Simulation summary

Crystal, Symmetry, Theory, Result
SnHf2La, "Cmcm, orthorhombic", DFT-r2SCAN, unit cell volume (16 atoms) 439.2 Å³; volume per atom 27.45 Å³
Ru2Zr3Si4, "C2/m, monoclinic", DFT-PBEsol, unit cell volume 290.3 Å³; number of formula units Z 2; volume per atom 16.13 Å³
AlPdY, "Pnma, orthorhombic", DFT-r2SCAN, unit cell volume 237.8 Å³; number of atoms in the cell 12
HgCd2S3, "I-4m2, tetragonal", PBEsol+D3, unit cell volume (Z = 2) 287.8 Å³; volume per atom 23.98 Å³